Calculated properties

- rhombohedral Mg₃MoO₆ (space group R3), at 600 K: DFT-r2SCAN 50% thermal conductivity accumulation frequency 82 1/cm, 90% thermal conductivity accumulation frequency 245 1/cm
- trigonal LiBaCeBr₆ (space group P3̄1c): r2SCAN+U magnetization 0.036 T
- orthorhombic Eu₂CuAu₃Ge₄ (space group C222): BEEF-vdW electronic density of states near the Fermi level (within about 0.2 eV) 0.818 states/eV per atom, spin polarization near the Fermi level 64.17 %, largest atomic spin magnetic moment 6.554 μ_B
- Fd-3m LuIr2(110) on Pnma CaTiO3(100): r2SCAN+rVV10 with HSE06 band edges (remark: this method failed a lab check: a barrier's change between two metals on one substrate) n-type barrier height 0.33 eV, p-type barrier height 3.59 eV
- monoclinic GeSiS₃ (space group P2₁/c), Hᵢ center: r2SCAN+rVV10 with HSE06 band edges ZPL (h⁺ capture at q = 0) 1.67 eV, relaxation energy E_rel (hole capture, initial charge 0) 1.36 eV
- C16H12CdN10O6 (space group P-1): r2SCAN + SOC r2SCAN Eg w/ SOC 2.23 eV
- monoclinic lead dioxide (space group C2/m), +2% uniaxial strain along [010]: DFT-PBEsol lowest Γ-point phonon frequency excluding acoustic modes (imaginary reported as negative) 73.29 1/cm
- orthorhombic InSe₂ (space group Cmcm): DFT-HSE06 calculated band gap Eg 0.0 eV
- cubic ZrCu₂Zn (space group Fm3̄m): DFT-r2SCAN electron–phonon coupling constant λ 0.34, relative contribution of the three lowest phonon branches to λ 65 %, superconducting critical temperature Tc 0.00 K, Tc^aniso 0.00 K, renormalized Sommerfeld coefficient γ0(1 + λep) 3.9 mJ/(K² mol of formula units), density of states at the Fermi level for both spins 0.31 per eV per atom
- ZrCoSn (space group P-62m): DFT-r2SCAN shear modulus G 78 GPa, elastic modulus (E) 197 GPa
- triclinic Ga₃OCl₅(321̄) surface (space group P1̄): r2SCAN+rVV10 E_surf 0.2 J/m^2
- MgAlBO4 (space group Pnma), at 600 K: DFT-r2SCAN lattice heat conductivity 8.8 W m-1 K-1, isotopically pure κph 9.0 W m-1 K-1, phonon thermal conductivity for a grain size of 100 nm 7.1 W m-1 K-1, lattice heat diffusivity 2.2 mm²/s, isochoric heat capacity per unit volume 4.09 MJ/(m³ K), heat-capacity-weighted anharmonic linewidth-to-frequency ratio in percent 2.3
- trigonal Fe₇Al₂ (space group P3̄m1): EAM (force field) bulk modulus B0 152 GPa
- trigonal Hf₃PtSe₈ (space group P3̄m1), neutral Pt_{Se} center (site 4 of 4), 48-atom cell, from the pure elements: rVV10 ΔEf 1.5 eV
- xenotime terbium phosphate, Vac_{O} center: r2SCAN with HSE06 band edges (remark: further charges may be stable; 4f levels left out) (+2/0) CTL above the VBM 2.80 eV, (+2/0) CTL below the CBM 5.08 eV, (0/-1) CTL above the VBM 6.92 eV, (0/-1) CTL below the CBM 0.96 eV
- tetragonal BaCuGe₃ (space group I4mm), Sr_{Ba} center, 1 in 5: DFT-r2SCAN substitution energy 0.1 eV